Computed values

Crystal; Theory; Remark; Result
WSe2 homobilayer; r2SCAN+rVV10; this method failed a lab check: work of separation; work of separation W_sep 0.354 J/m²
F-43m YNiBi(110) grown on F-43m HfPdSn(110); r2SCAN+rVV10; -; "W_sep 3.52 J/m²; shortest interfacial contact distance 2.56 angstrom; interface dipole -0.846 eV"
Pm-3m HoRh(110) on P-43m Cu3TaSe4(110); r2SCAN+rVV10; this method failed a lab check: work of separation; W_sep 1.51 J/m²
W(110) bonded to NaF(001) (rock salt structure); r2SCAN+rVV10; this method failed a lab check: a work of adhesion's change between two substrates; "W_sep 0.450 J/m²; work of adhesion (capped at twice the metal surface energy) 0.453 J/m²; wetting angle 152 °"
Fm-3m K2Te(110) grown on Ama2 Sr2SnS4(100), lattice match 2; r2SCAN+rVV10; -; "W_sep 0.480 J/m²; shortest interfacial contact distance 3.07 angstrom; interface dipole 0.792 eV"
F-43m SiC(110) grown on F-43m GaN(110); r2SCAN+rVV10; -; "W_sep 5.52 J/m²; shortest interfacial contact distance 1.79 angstrom; interface dipole 0.93 eV"
I4/mmm Sr2ZnN2(001) grown on Fd-3m Ge(110), lattice match 2; r2SCAN+rVV10; -; "W_sep 0.680 J/m²; shortest interfacial contact distance 3.14 angstrom; interface dipole -2.76 eV"
Im-3m Mo(100) grown on Cmce Ba2PdF6(100); r2SCAN+rVV10; this method failed a lab check: work of separation; W_sep 1.28 J/m²
P-3m1 MgCl2(0001) on P-1 In4Sn3O12(01-1); r2SCAN+rVV10; -; "W_sep 0.332 J/m²; shortest interfacial contact distance 3.16 angstrom; interface dipole -0.455 eV"
C2/c Bi2Ti4O11(100) grown on P4/nmm CaHCl(001); r2SCAN+rVV10; -; "W_sep 0.132 J/m²; shortest interfacial contact distance 2.62 angstrom; interface dipole -0.845 eV"
R-3m PdCoO2(0001) on P63/mmc WB2(0001); r2SCAN+rVV10; -; "W_sep 6.05 J/m²; shortest interfacial contact distance 2.49 angstrom; ΔΦ (film relative to the substrate) -0.556 eV"
P-6m2 WC(10-10) grown on R-3m SrCN2(01-12); r2SCAN+rVV10; this method failed a lab check: work of separation; W_sep 0.960 J/m²